Computed values

[DFT (r2SCAN)] rhombohedral Sr₃Y(BO₃)₃ (R3̄), 300 K: lattice thermal conductivity κL = 1.1 W/(m·K), isotopically pure lattice thermal conductivity = 1.1 W/(m·K), lattice contribution to the thermal conductivity with 100 nm grains = 1.0 W/(m·K), lattice thermal diffusivity αL = 0.50 mm²/s, isochoric volumetric heat capacity = 2.20 MJ/(m³ K), heat-capacity-weighted anharmonic phonon linewidth as a percentage of frequency = 5.4 [observed: thermal conductivity = 1.4 W/(m K) (undoped host)]
[DFT (r2SCAN)] hexagonal SrSO₄ (P6₄22): specific isochoric heat capacity cv at T = 298 K = 0.544 J/g·K
[DFT (r2SCAN)] Er₃Si₅(0001)/Si(111), F interstitial at the interface, at a coverage of 1.3 × 10¹⁴ atoms cm⁻² (remark: an idealized interface; this method failed its lab check): impurity energy at the interface relative to the Si interior = -3.59 eV, energy of segregation to the interface from within Er₃Si₅ = -1.04 eV, impurity energy in bulk Er₃Si₅ relative to bulk silicon = -2.55 eV, change in the conduction-band Schottky barrier with dopant segregation (doped − undoped) = -0.02 eV
[r2SCAN+rVV10] NbS₃-HP (remark: metallic, and in good metals electrons carry most of the heat): Pugh's ratio B/G = 1.53, longitudinal acoustic velocity = 4.58 km/s, vt = 2.70 km/s, Debye sound velocity vD = 3.00 km/s, Debye temperature (ΘD) = 335 K, theoretical minimum κL = 0.78 W/(m·K)
[DFT (r2SCAN)] monoclinic Zr₂IrSi (P2₁/m): real part of the dielectric constant at a wavelength of 633 nm = -1.9, imaginary part of the dielectric constant at a wavelength of 633 nm = 18
[DFT (r2SCAN)] cubic TaFeIrGa (F4̄3m): reflectivity at 450 nm = 45 %, reflectivity at 550 nm = 47 %, reflectivity at 633 nm = 47 %, reflectivity at 650 nm = 47 %
[r2SCAN + SOC] RuSi2 (Cmce) (remark: The undoped crystal's own electrons and holes change the coefficient by 10 μV/K or more up to 10¹⁸ per cm³ at 900 K, and the second set's often at heavier doping and lower temperature too. Those values hang on the gap, and on giving electrons and holes the same relaxation time. HSE06 gives these bands a gap of 1.13 eV): thermoelectric power of the undoped crystal at 600 K with density-of-states scattering = 629 uV/K, thermoelectric power of the undoped crystal at 900 K with density-of-states scattering = 397 uV/K
[r2SCAN+rVV10] orthorhombic MgIn₄Bi₂ (Cmmm): reflectivity at 450 nm = 66 %, reflectivity at 550 nm = 73 %, reflectivity at 633 nm = 75 %, reflectivity at 650 nm = 76 %